Calculated properties

| Crystal | Space group | Theory | Result | observed |
|---|---|---|---|---|
| orthorhombic Ni5 P3 Y2 | Cmc2₁, no. 36 | r2SCAN | energy above hull 77 meV/atom; cohesive energy 5.10 eV/atom; states at Fermi level 0.48 per eV per atom; unenhanced Sommerfeld coefficient 11.4 mJ/(mol K²); density 6.49 g/cm³ | - |
| hexagonal La2 Ni1 Si3 | P6/mmm, no. 191 | r2SCAN | energy above hull 0.0 meV/atom; cohesive energy 5.30 eV/atom; states at Fermi level 0.55 per eV per atom; unenhanced Sommerfeld coefficient 7.80 mJ/(mol K²); density 5.53 g/cm³ | - |
| tetragonal K1 Li1 Sn1 | I4/mmm, no. 139 | r2SCAN | energy above hull 10 meV/atom; cohesive energy 2.24 eV/atom; states at Fermi level 0.22 per eV per atom; unenhanced Sommerfeld coefficient 1.59 mJ/(mol K²); density 2.78 g/cm³; formation energy with spin-orbit coupling -0.351 eV/atom | - |
| tetragonal Ga2 Ni1 Pd4 Zn1 | P4/mmm, no. 123 | r2SCAN | energy above hull 81 meV/atom; cohesive energy 4.02 eV/atom; states at Fermi level 0.42 per eV per atom; unenhanced Sommerfeld coefficient 7.84 mJ/(mol K²); density 10.37 g/cm³ | - |
| Sc4RuAg3 | P4/mmm | r2SCAN | energy above hull 10 meV/atom; cohesive energy 4.26 eV/atom; states at Fermi level 0.64 per eV per atom; unenhanced Sommerfeld coefficient 12.16 mJ/(mol K²); density 6.62 g/cm³ | - |
| TaW3 | Cmcm | r2SCAN | energy above hull 8 meV/atom; cohesive energy 8.05 eV/atom; states at Fermi level 0.33 per eV per atom; unenhanced Sommerfeld coefficient 3.12 mJ/(mol K²); density 18.64 g/cm³; formation energy with spin-orbit coupling -0.088 eV/atom | - |
| rhombohedral Se8 Ta1 Ti3 | R3̄m, no. 166 | r2SCAN+rVV10 | energy above hull 8 meV/atom; cohesive energy 4.93 eV/atom; states at Fermi level 0.42 per eV per atom; unenhanced Sommerfeld coefficient 11.8 mJ/(mol K²); density 5.84 g/cm³; formation energy with spin-orbit coupling -1.206 eV/atom | - |
| Mg2TiRh2 | Cmmm | r2SCAN | energy above hull 51 meV/atom; cohesive energy 4.42 eV/atom; states at Fermi level 0.32 per eV per atom; unenhanced Sommerfeld coefficient 3.80 mJ/(mol K²); density 5.85 g/cm³ | - |
| monoclinic La6 Sb3 Se1 Te2 | C2/m, no. 12 | r2SCAN+rVV10 | energy above hull 14 meV/atom; cohesive energy 5.23 eV/atom; states at Fermi level 0.41 per eV per atom; unenhanced Sommerfeld coefficient 11.6 mJ/(mol K²); density 6.36 g/cm³; formation energy with spin-orbit coupling -1.776 eV/atom | - |
| orthorhombic Ni1 Sc1 Si3 | Cmmm, no. 65 | r2SCAN | energy above hull 0.0 meV/atom; cohesive energy 5.18 eV/atom; states at Fermi level 0.24 per eV per atom; unenhanced Sommerfeld coefficient 2.85 mJ/(mol K²); density 4.14 g/cm³ | Ni1 Sc1 Si3 (Amm2): density = 4.09 g/cm³ (measured density) |
| YbRhIn2 | Cmcm | r2SCAN | energy above hull 0.0 meV/atom; cohesive energy 3.74 eV/atom; states at Fermi level 0.75 per eV per atom; unenhanced Sommerfeld coefficient 7.08 mJ/(mol K²); density 9.67 g/cm³; formation energy with spin-orbit coupling -0.683 eV/atom | - |
| Tl4SnSe3 | I4/mcm | r2SCAN+rVV10 | energy above hull 35 meV/atom; cohesive energy 3.03 eV/atom; states at Fermi level 0.004 per eV per atom; unenhanced Sommerfeld coefficient 0.08 mJ/(mol K²); density 8.77 g/cm³; formation energy with spin-orbit coupling -0.355 eV/atom | Tl4SnSe3 (tetragonal, P4/ncc): density = 8.43 g/cm³ (calculated from lattice parameters, X-ray) |
| Na2CuSb2 | C2/m | r2SCAN+rVV10 | energy above hull 31 meV/atom; cohesive energy 2.72 eV/atom; states at Fermi level 0.29 per eV per atom; unenhanced Sommerfeld coefficient 3.45 mJ/(mol K²); density 4.87 g/cm³; formation energy with spin-orbit coupling -0.321 eV/atom | - |
| orthorhombic Fe3 Ni1 | Immm, no. 71 | r2SCAN | energy above hull 30 meV/atom; cohesive energy 4.70 eV/atom; states at Fermi level 0.79 per eV per atom; unenhanced Sommerfeld coefficient 7.48 mJ/(mol K²); density 8.11 g/cm³ | - |
| Sc6GeAs3P2 | C2/m | r2SCAN | energy above hull 52 meV/atom; cohesive energy 5.08 eV/atom; states at Fermi level 0.21 per eV per atom; unenhanced Sommerfeld coefficient 5.9 mJ/(mol K²); density 4.35 g/cm³ | - |
| tetragonal Ag1 Sc2 Si2 | P4/mbm, no. 127 | r2SCAN | energy above hull 34 meV/atom; cohesive energy 4.71 eV/atom; states at Fermi level 0.51 per eV per atom; unenhanced Sommerfeld coefficient 6.00 mJ/(mol K²); density 4.74 g/cm³ | - |